DFT results

Q: What does r²SCAN give for Ti2NiSi2 [P4/mbm, No. 127]?
A: The unit cell volume (10 atoms) is 137.3 Å³.

Task: estimate the GGA-PBEsol result for CaRh2GeP [I4mm, No. 107].
Answer: unit cell volume 164.3 Å³, number of atoms in the cell 10 and volume per atom 16.43 Å³

Q: What does GGA-PBE give for Ru3Ni [Cmc21, No. 36]?
A: The unit cell volume (16 atoms) is 210.4 Å³.

Task: estimate the r²SCAN result for ScPd2Cd [Fm-3m, No. 225].
Answer: unit cell volume 275.7 Å³ and number of formula units Z 4

Task: estimate the r²SCAN result for Sr2MgCu2 [P4/mbm, No. 127].
Answer: cell volume 269.6 Å³ and number of formula units Z 2

Q: What does SevenNet-l3i5 (machine-learned potential) give for Ag2InGaTe4 [I-4, No. 82]?
A: The unit cell volume (16 atoms) is 534.8 Å³.

Q: What does PET-MAD-S 1.6 (machine-learned potential) give for Y3InN [Pm-3m, No. 221]?
A: The unit cell volume (Z = 1) is 112.6 Å³ and the volume per atom is 22.52 Å³.

Q: What does GGA-PBEsol give for PbSnSeTe [R3m, No. 160]?
A: The unit cell volume (hexagonal axes, 12 atoms) is 356.4 Å³ and the volume per atom is 29.70 Å³.